Task: estimate the LDA result for tetragonal TaSrNO₂ (P4mm) (remark: doubtful: it includes the strain energy of another functional's geometry).
Answer: ΔE_f -2.76 eV per atom

Q: What does BEEF-vdW give for tetragonal NbTaBa₂O₆ (P4/mmm) (1:1 superlattice)?
A: The ΔE_f is -2.94 eV per atom.